{"formula": "calcium niobium oxide CaNbO4", "sg": "No. 2", "case": "(001)-oriented surface, outermost layer 2 O, subsurface Ca", "xc": "DFT-r2SCAN", "surface energy [J/m2]": 1.0}